| compound | space group | functional | remark | energy relative to the P-4m2 order [meV/atom] |
|---|---|---|---|---|
| Al₄Cu₂MoNb | C2, #5 | DFT (LDA) | doubtful: it includes the strain energy of another functional's geometry | -4.660 |